{"compound": "BaSr2RhIn", "space_group": "P4/mmm", "method": "r²SCAN", "unit-cell volume (5 atoms) [Å³]": 179.5, "volume per atom [Å³]": 35.90}
{"compound": "Ba2ZnSn", "space_group": "Fm-3m", "method": "PBEsol+D3(BJ)", "unit-cell volume (16 atoms) [Å³]": 525.1, "volume per atom [Å³]": 32.82}
{"compound": "Pt2Pd3", "space_group": "I4/mmm", "method": "PBEsol", "unit-cell volume [Å³]": 147.0, "number of atoms in the cell": 10}
{"compound": "RbLi2NbS4", "space_group": "I-42m", "method": "r²SCAN+rVV10", "unit-cell volume (16 atoms) [Å³]": 388.3}
{"compound": "TiCrAs", "space_group": "P-62m", "method": "LAK", "unit-cell volume (Z = 3) [Å³]": 128.2}
{"compound": "Sc3P2S", "space_group": "P-3m1", "method": "r²SCAN", "unit-cell volume [Å³]": 110.9, "number of formula units Z": 1}
{"compound": "TiSnSb", "space_group": "Fddd", "method": "r²SCAN", "unit-cell volume [Å³]": 1047, "number of atoms in the cell": 48}
{"compound": "CuNi2IO6", "space_group": "R3", "method": "r²SCAN", "unit-cell volume (hexagonal axes) [Å³]": 321.7, "number of atoms in the cell": 30, "volume per atom [Å³]": 10.72}
{"compound": "NiCr2O7", "space_group": "P21/c", "method": "r²SCAN+U", "unit-cell volume [Å³]": 584.0, "number of atoms in the cell": 40, "volume per atom [Å³]": 14.60}
{"compound": "Sc2Hf2BiSb", "space_group": "I4mm", "method": "r²SCAN+rVV10", "unit-cell volume (Z = 2) [Å³]": 275.8}
{"compound": "CdPb3", "space_group": "Pm-3m", "method": "MACE-MPA-0 (machine-learned potential)", "unit-cell volume (Z = 1) [Å³]": 118.7}
{"compound": "Hf2TiBi", "space_group": "Cmcm", "method": "r²SCAN", "unit-cell volume (Z = 4) [Å³]": 357.5, "volume per atom [Å³]": 22.34}
{"compound": "Ca3ZnIn4N4", "space_group": "I4mm", "method": "r²SCAN", "unit-cell volume (24 atoms) [Å³]": 423.5}
{"compound": "BiGeTe3", "space_group": "P-31m", "method": "r²SCAN+D4", "unit-cell volume (10 atoms) [Å³]": 344.9}
{"compound": "Ba10Sn5Te14S6", "space_group": "Pm", "method": "r²SCAN+rVV10", "unit-cell volume [Å³]": 2601, "number of formula units Z": 2}
{"compound": "CdGeAsP", "space_group": "I212121", "method": "LDA", "unit-cell volume [Å³]": 369.4, "number of atoms in the cell": 16, "volume per atom [Å³]": 23.09}